PET-OMAD-S (machine-learned potential) predicts that monoclinic Zn<sub>4</sub>Mg<sub>2</sub>Se<sub>5</sub>Te (space group #8) has a unit cell volume (Z = 2) of 589.2 Å³. r2SCAN predicts that cubic AgTi<sub>3</sub> (space group #223) has a unit cell volume (8 atoms) of 133.8 Å³. r2SCAN gives tetragonal Sn<sub>2</sub>PdSc (space group #129) a cell volume V of 168.4 Å³ and a number of formula units Z of 2. r2SCAN+rVV10 predicts that monoclinic TiPbO<sub>4</sub> (space group #15) has a unit cell volume (Z = 4) of 273.1 Å³ and a volume per atom of 11.38 Å³.